Simulation summary

Crystal  Symmetry  Functional  Result
Hg2AlSbCl4  Pbcn  r2SCAN+rVV10  mean Bader charge (Hg) 0.21 e; mean Bader charge (Al) 2.46 e; mean Bader charge (Sb) 0.38 e; mean Bader charge (Cl) -0.82 e
RbLuCuTe3  Cmcm  r2SCAN+rVV10  mean Bader charge (Rb) 0.79 e; mean Bader charge (Lu) 1.77 e; mean Bader charge (Cu) 0.18 e; mean Bader charge (Te) -0.91 e
KIrZnH6  P312  DFT-r2SCAN  mean Bader charge (K) 0.84 e; mean Bader charge (Ir) 0.16 e; mean Bader charge (Zn) 0.94 e; mean Bader charge (H) -0.32 e
HoPdGa2  Cmcm  DFT-r2SCAN  mean Bader charge (Ho) 1.59 e; mean Bader charge (Pd) -1.15 e; mean Bader charge (Ga) -0.22 e
Zr2Cu2SnSiAs2  P-4m2  DFT-r2SCAN  mean Bader charge (Zr) 1.56 e; mean Bader charge (Cu) 0.10 e; mean Bader charge (Sn) -0.35 e; mean Bader charge (Si) -0.75 e; mean Bader charge (As) -1.11 e
C7H8N2O  P21  r2SCAN+rVV10  mean Bader charge (C) 0.32 e; mean Bader charge (H) 0.21 e; mean Bader charge (O) -1.30 e; mean Bader charge (N) -1.33 e
Pr2NiO4  P42/ncm  r2SCAN+U  mean Bader charge (Pr) 2.16 e; mean Bader charge (Ni) 1.26 e; mean Bader charge (O) -1.40 e
Cs2Mg2Te3  C2/m  r2SCAN+rVV10  mean Bader charge (Cs) 0.77 e; mean Bader charge (Mg) 1.61 e; mean Bader charge (Te) -1.59 e